Computed values

BaSn5 (space group #191) by MACE-MPA-0 (machine-learned potential) -> unit cell volume 182.0 Å³, number of formula units Z 1
BeSnP2 (space group #115) by r2SCAN+rVV10 -> unit cell volume 79.52 Å³, number of formula units Z 1
BaLaMnF7 (space group P-1) by r2SCAN+U -> unit cell volume (20 atoms) 316.0 Å³, volume per atom 15.80 Å³
BaCaBeSb2 (space group #36) by r2SCAN+SOC -> unit cell volume 602.5 Å³, number of formula units Z 4
Si4CSnGe2 (space group #8) by HISS -> unit cell volume 307.0 Å³, number of atoms in the cell 16
Ca2RuTaO6 (space group #12) by r2SCAN meta-GGA -> unit cell volume (20 atoms) 238.8 Å³
ilmenite-type MgGeO3 (space group #148) by DFT (PBE) -> unit cell volume (hexagonal axes, 30 atoms) 302.2 Å³
In2Sc4BN7 (space group #44) by DFT (PBE) -> unit cell volume (Z = 2) 324.8 Å³, volume per atom 11.60 Å³
LaRuB2 (space group #62) by DFT (PBE) -> unit cell volume 219.5 Å³, number of atoms in the cell 16, volume per atom 13.72 Å³
KTl2Mn2F7 (space group #139) by PBE+U -> unit cell volume (24 atoms) 412.3 Å³, volume per atom 17.18 Å³
Ta4N5 (space group I4/m) by r2SCAN meta-GGA -> unit cell volume (18 atoms) 201.1 Å³
DyZr3N2 (space group #14) by r2SCAN meta-GGA -> unit cell volume 1244 Å³, number of atoms in the cell 72
Mo5RhAl2 (space group #115) by SevenNet-0 (machine-learned potential) -> unit cell volume 122.0 Å³, number of atoms in the cell 8, volume per atom 15.26 Å³
Na2FeIO6 (space group #14) by r2SCAN+U -> unit cell volume (Z = 2) 218.4 Å³, volume per atom 10.92 Å³
CdCr2Se4 spinel by MACE-MPA-0 (machine-learned potential) -> unit cell volume (56 atoms) 1297 Å³, volume per atom 23.16 Å³
LiZn2GaSe4 (space group #121) by r2SCAN meta-GGA -> unit cell volume 366.6 Å³, number of atoms in the cell 16